Computed values

Sn₄Ge₅C [R3m]
functional: PET-MAD-S 1.6 (machine-learned potential)
unit cell volume (hexagonal axes, Z = 3): 769.9 Å³

Ca₃Cd₂Al [P4/mmm]
functional: LDA
volume of the unit cell (6 atoms): 147.6 Å³